Computed values

r2SCAN with hybrid band edges run on Ta0.6Si0.4O2.3/4H-SiC stack (remark: a learned potential made the glass) finished: ΔEv (4H-SiC relative to Ta0.6Si0.4O2.3) = 2.394 eV